Calculated properties

Compound & Space group & Method & Remark & net magnetisation per formula unit [μB] \\
\hline
La2C2Cl & C2/m & r2SCAN meta-GGA & - & 0.00 \\
Sr2Pt(OH)2S2 & P21/c & r2SCAN meta-GGA & - & 0.00 \\
MnMg$_{2}$In & Fm-3m, #225 & r2SCAN meta-GGA & another spin order may be lower & 4.28 \\
YIrSn$_{2}$ & Cmcm, #63 & rev-vdW-DF2 & - & 0.00 \\
MgMn2Si4O12 & P-1 & r²SCAN+U+rVV10 & - & 0.00 \\
CsMnFeCl$_{6}$ & P312, #149 & SOGGA & not the ground state; doubtful: the smearing may have much effect on the result & 9.64 \\
LiSnAsTe & I2$_{1}$2$_{1}$2$_{1}$, #24 & r²SCAN+rVV10 & - & 0.00 \\
Li$_{4}$Zn$_{3}$S$_{5}$ & R3m, #160 & r2SCAN meta-GGA & - & 0.00 \\
Rb$_{2}$MoI$_{2}$Cl$_{4}$ & I4/mmm, #139 & r²SCAN+U+rVV10 & - & 0.00 \\
Ag2NiGaF8 & Cmmm & r2SCAN meta-GGA & another spin order may be lower & 1.00 \\
rhombohedral potassium iodate & - & r2SCAN meta-GGA & - & 0.00 \\
B2 MgAg & Pm-3m & r2SCAN meta-GGA & - & 0.00 \\
MnNi$_{2}$Al$_{5}$ & I4/mmm, #139 & PBEsol+SOC & - & 2.30 \\
KBiClF$_{3}$ & Pbca, #61 & r2SCAN meta-GGA & - & 0.00 \\
Pt$_{4}$B$_{3}$ & C2/c, #15 & r2SCAN meta-GGA & - & 0.00 \\
CaLaGa3O7 & P21 & r2SCAN meta-GGA & - & 0.00 \\
AgY2CuTe4 & P3m1 & r²SCAN+rVV10 & - & 0.00 \\
AgCu$_{3}$TiTe$_{4}$ & P-43m, #215 & r²SCANh & - & 0.00 \\
MnFePtNi & Pmmm, #47 & GGA-PBE & another spin order may be lower & 7.17 \\
Li$_{8}$TlBi$_{2}$GaO$_{12}$ & P2, #3 & r2SCAN meta-GGA & - & 0.00 \\
Pb$_{2}$ZrTiO$_{8}$ & P2/c, #13 & r²SCAN+rVV10 & - & 0.00 \\
TaWCo$_{4}$Al$_{2}$ & P4/mmm, #123 & TPSS & another spin order may be lower & 4.93 \\
Tl7Cu2F11 & Amm2 & r2SCAN meta-GGA & - & 0.00 \\
Sc$_{2}$AlSi$_{2}$ & C2/c, #15 & r2SCAN meta-GGA & - & 0.00 \\